Simulation summary

formula & theory & work of separation W_sep [J/m2] & shortest interatomic distance across the interface [angstrom] & interfacial dipole [eV] \\
\hline
FeBO₃(10-11) with a ZnWO₄(010) overlayer & r2SCAN+rVV10 & 0.96 & 1.86 & -0.10 \\